DFT results

When PtV5 (#12) is calculated with r2SCAN, the crystal elongation from the Wulff construction is 1.03, the flatness of the Wulff construction is 1.03, the Wulff-averaged surface energy is 2.85 J m-2, the energy of formation of a 5 nm nanocrystal is -0.025 eV atom⁻¹ and the degree of sphericity of the equilibrium crystal habit is 0.96.

When Ba2NiO4 (I4/mmm) is calculated with r2SCAN, the crystal elongation from the Wulff construction is 1, the flatness of the Wulff construction is 1.88, the percentage of total facet area from the dominant form in the equilibrium morphology is 50 %, the Wulff-averaged surface energy is 0.52 J m-2 and the energy of formation of a 5 nm nanocrystal is -2.016 eV atom⁻¹.